PaUO$_{5}$ [C2/c] by DFT-r2SCAN → E_above_hull 11 meV/atom, E$_{coh}$ per atom 7.40 eV per atom, density 8.05 g/cm³, SOC-corrected formation energy -3.708 eV per atom
RbTaBr6 [F-43m] by r2SCAN+rVV10 → E_above_hull 27 meV/atom, E$_{coh}$ per atom 3.56 eV per atom, density 4.38 g/cm³, SOC-corrected formation energy -1.304 eV per atom
Ba2SrMg2In2 [R-3m] by DFT-r2SCAN → E_above_hull 44 meV/atom, E$_{coh}$ per atom 2.37 eV per atom, density 4.32 g/cm³
C$_{8}$H$_{12}$N$_{12}$ [P2$_{1}$/c] by r2SCAN+rVV10 → E_above_hull 395 meV/atom, E$_{coh}$ per atom 4.42 eV per atom, density 1.51 g/cm³
Tl$_{3}$PaPu$_{2}$Se$_{6}$ [C2/m] by r2SCAN+rVV10 (remark: One compound that might be among its lowest competing phases, PaPu2Se5 (structure by analogy, space group Pnma, with 32 atoms in its primitive cell), went uncalculated, so the energy above the hull may be too low) → E_above_hull 23 meV/atom
Ba$_{3}$Sr$_{3}$Sb$_{2}$P$_{4}$ [P$\bar{6}$2m] by r2SCAN+rVV10 → E_above_hull 35 meV/atom, E$_{coh}$ per atom 3.91 eV per atom, density 4.30 g/cm³, SOC-corrected formation energy -1.220 eV per atom
K$_{2}$Tl$_{2}$Se$_{2}$S [C2/m] by r2SCAN+rVV10 → E_above_hull 63 meV/atom, E$_{coh}$ per atom 2.94 eV per atom, density 5.03 g/cm³, SOC-corrected formation energy -0.773 eV per atom
Bi$_{13}$O$_{20}$ [I23] by DFT-r2SCAN → E_above_hull 24 meV/atom, E$_{coh}$ per atom 3.87 eV per atom, density 9.17 g/cm³, SOC-corrected formation energy -1.077 eV per atom
AgVO$_{3}$·H$_{2}$O [Pnma] by r2SCAN+rVV10 → E_above_hull 57 meV/atom, E$_{coh}$ per atom 4.54 eV per atom, density 4.01 g/cm³
Mg$_{8}$V$_{5}$O$_{16}$ [P1] by r2SCAN+U → E_above_hull 44 meV/atom, density 3.98 g/cm³
Sr$_{2}$SiSe$_{4}$ [Ama2] by r2SCAN+rVV10 → E_above_hull 10 meV/atom, E$_{coh}$ per atom 4.40 eV per atom, density 4.36 g/cm³
Li$_{4}$Mn$_{3}$Ti$_{3}$Sn$_{2}$O$_{16}$ [Cm] by r2SCAN+U → E_above_hull 37 meV/atom, density 4.58 g/cm³, SOC-corrected formation energy -2.486 eV per atom